First-principles data

Q: What does DFT-HSE06 give for Ni3Cu2Pt [C2/m, #12] (remark: doubtful)?
A: The unit-cell volume is 152.0 Å³, the number of formula units Z is 2 and the volume per atom is 12.66 Å³.

Task: estimate the DFT-PBEsol result for MgMnC2O6 [R-3, #148].
Answer: unit-cell volume (hexagonal axes, 30 atoms) 290.5 Å³ and volume per atom 9.683 Å³

Task: estimate the DFT-r2SCAN result for Ti2CN [P4/mmm, #123].
Answer: unit-cell volume (4 atoms) 39.12 Å³ and volume per atom 9.780 Å³

Q: What does DFT-PBEsol give for antifluorite potassium hexachloroplatinate?
A: The unit-cell volume (36 atoms) is 903.9 Å³.

Task: estimate the DFT-r2SCAN result for NaCdPO4 [Pnma].
Answer: unit-cell volume (Z = 4) 356.4 Å³ and volume per atom 12.73 Å³

Q: What does DFT-HSE06 give for KAuO [I4/mmm]?
A: The unit-cell volume is 534.4 Å³ and the number of formula units Z is 8.

Q: What does revPBE give for tin dioxide [C2221, #20]?
A: The unit-cell volume (Z = 8) is 554.4 Å³.

Task: estimate the BLYP result for Cd3Cu2ZnO6 [C2, #5] (remark: doubtful).
Answer: unit-cell volume 431.5 Å³ and number of formula units Z 2

Q: What does r2SCAN+rVV10 give for VSe2Br2 [P-1, #2]?
A: The unit-cell volume is 275.7 Å³ and the number of formula units Z is 2.

Q: What does DFT-r2SCAN give for CaYO(BO3) [Pnma, #62]?
A: The unit-cell volume (Z = 4) is 359.0 Å³ and the volume per atom is 12.82 Å³.

Q: What does DFT-PBEsol give for ordered Al0.5Sc0.25In0.25N [R-3m, #166]?
A: The unit-cell volume (hexagonal axes, 24 atoms) is 242.2 Å³.

Q: What does DFT-PBEsol give for thallium nickelate [Pnma, #62] (remark: doubtful)?
A: The unit-cell volume is 209.7 Å³ and the number of formula units Z is 4.